Formula & Space group & Theory & Result & experiment \\
\hline
InGaTe3 & Cmc21 & HSE06+D3(BJ) & lowest optical phonon frequency at Γ (imaginary shown as negative) 28.27 cm⁻¹ & - \\
InGeTe2 & R-3m & HISS & lowest optical phonon frequency at Γ (imaginary shown as negative) -25.74 cm⁻¹ & - \\
BeTe & P4$_2$/mnm & r2SCAN+D4 & lowest optical phonon frequency at Γ (imaginary shown as negative) 21.22 cm⁻¹; direction-averaged optical dielectric constant 6.551; zero-frequency electronic refractive index (directional average) 2.559; Δn (n$_e$ − n$_o$) -0.049 & BeTe (F-43m): refractive index 2.65 (at 589 nm); BeTe (zinc blende, F-43m): electronic permittivity 7 (298 K, infrared reflection) \\
LiAsCO & Cmcm & HSE06+D3(BJ) & lowest optical phonon frequency at Γ (imaginary shown as negative) 76.79 cm⁻¹ & - \\